Simulation summary

Sr4Pd3Ag (Pmm2) | DFT-r2SCAN | zz component of the Ag electric-field-gradient tensor in its principal axis system 8.36 ×10²¹ V/m² | EFG asymmetry (Ag) 0.36
Li3Mg2NbO6 (Fddd) | r2SCAN shifted to the HSE06 gap | n (E ∥ a, λ = 589 nm) 1.94 | real part of the refractive index for E ∥ b at 589 nm 1.96 | nc(589 nm) 1.94